Calculated properties

orthorhombic Ca5STe4 (#71) was studied in r2SCAN+rVV10 shifted to the HSE06 gap, where its calculated onset–gap separation (E_onset − E_gap) equals 1.04 eV, its direct-transition absorption onset at α = 10 × 10⁴ cm⁻¹ equals 3.48 eV, its optical absorption coefficient for vertical transitions at a wavelength of 589 nm equals 0.00 per μm and its η_max of an ideal 0.5 μm thick solar cell (direct transitions only) equals 2.0 %.
tetragonal AlIrRhTa (#119) was studied in r²SCAN, where its mean Bader basin volume V_Bader of Ta equals 12.5 Å3, its mean Bader basin volume V_Bader of Rh equals 18.1 Å3, its mean Bader basin volume V_Bader of Ir equals 22.7 Å3 and its mean Bader basin volume V_Bader of Al equals 6.0 Å3.